Computed values

| formula | space group | method | result |
|---|---|---|---|
| PaS4Sr2 | Pbam | r²SCAN+rVV10 | Pa spin moment magnitude (with SOC) 0.84 μB |
| AuCoTi4 | P4/mmm | r2SCAN meta-GGA | Ti spin moment magnitude (with SOC) 0.12 μB; Co spin moment magnitude (with SOC) 1.22 μB; total spin mag. moment incl. SO coupling 0.44 μB per formula unit |
| HgCrBr3 | R-3 | r²SCAN+U+rVV10 | Cr spin moment magnitude (with SOC) 2.93 μB; total spin mag. moment incl. SO coupling 3.00 μB per formula unit |
| CaCu2HgO6Ra2 | P4/mmm | r2SCAN meta-GGA | Cu spin moment magnitude (with SOC) 0.47 μB |
| CuO8S2Sn | P-1 | r2SCAN meta-GGA | Cu spin moment magnitude (with SOC) 0.73 μB |
| Tl3NpPu2Te6 | C2/m | r²SCAN+rVV10 | Np spin moment magnitude (with SOC) 3.68 μB; Pu spin moment magnitude (with SOC) 4.80 μB |
| Ga2MnPt2 | Pmmn | r2SCAN meta-GGA | Mn spin moment magnitude (with SOC) 4.00 μB; total spin mag. moment incl. SO coupling 4.23 μB per formula unit |
| MnVI4 | P2/m | r²SCAN+U+rVV10 | Mn spin moment magnitude (with SOC) 4.61 μB; V spin moment magnitude (with SOC) 2.70 μB |
| Na2Tl2MnO6 | C2/m | r2SCAN meta-GGA | Mn spin moment magnitude (with SOC) 2.56 μB |
| beta-NiO4U | - | r²SCAN+U | Ni spin moment magnitude (with SOC) 1.69 μB |
| LaRbS4U | Imma | r²SCAN+rVV10 | U spin moment magnitude (with SOC) 1.82 μB |
| Eu2Ga3Ir | P63/mmc | r2SCAN meta-GGA | Eu spin moment magnitude (with SOC) 6.73 μB |
| Np2PaS3 | C2/m | r2SCAN meta-GGA | Pa spin moment magnitude (with SOC) 0.33 μB; Np spin moment magnitude (with SOC) 3.41 μB; total spin mag. moment incl. SO coupling 3.49 μB per formula unit |
| O6TeVZn | C2/c | r2SCAN meta-GGA | V spin moment magnitude (with SOC) 0.77 μB; total spin mag. moment incl. SO coupling 1.00 μB per formula unit |
| MnSn3V12 | Pmmm | r2SCAN meta-GGA | Mn spin moment magnitude (with SOC) 2.51 μB |
| Ag2F9K3Pb | P-3m1 | r2SCAN meta-GGA | Ag spin moment magnitude (with SOC) 0.21 μB |
| Fe5PtRh2 | I4/mmm | r2SCAN meta-GGA | Rh spin moment magnitude (with SOC) 1.07 μB; Pt spin moment magnitude (with SOC) 0.58 μB; total spin mag. moment incl. SO coupling 18.15 μB per formula unit |
| AgCl6NaPu | P-31c | r²SCAN+U | Pu spin moment magnitude (with SOC) 3.72 μB; total spin mag. moment incl. SO coupling 3.86 μB per formula unit |
| HfNTi2Zn | P4/mmm | r2SCAN meta-GGA | Ti spin moment magnitude (with SOC) 0.26 μB; total spin mag. moment incl. SO coupling 0.97 μB per formula unit |
| CoNi9Sb2 | P4/mmm | r2SCAN meta-GGA | Co spin moment magnitude (with SOC) 2.12 μB; total spin mag. moment incl. SO coupling 3.97 μB per formula unit |
| spinel MgS4Yb2 | - | r2SCAN meta-GGA | Yb spin moment magnitude (with SOC) 0.67 μB |
| Na3YPu2Se6 | C2/m | r²SCAN+rVV10 | Pu spin moment magnitude (with SOC) 4.63 μB; total spin mag. moment incl. SO coupling 9.70 μB per formula unit |
| GdO6Pb2Ta | C2/m | r2SCAN meta-GGA | Gd spin moment magnitude (with SOC) 6.82 μB; total spin mag. moment incl. SO coupling 6.97 μB per formula unit |
| Ni4Pt | Imma | r2SCAN meta-GGA | Ni spin moment magnitude (with SOC) 0.85 μB; Pt spin moment magnitude (with SOC) 0.34 μB; total spin mag. moment incl. SO coupling 3.45 μB per formula unit |